Simulation summary

Calculations on B2 FeRh with CHGNet 0.3.0 (machine-learned potential) yield a unit cell volume (Z = 1) of 27.19 Å³. With GFN1-xTB (tight binding), we obtain for SnSi3Ge4 in P-43m, No. 215 a volume of the conventional unit cell of 192.6 Å³ and a number of formula units Z of 1.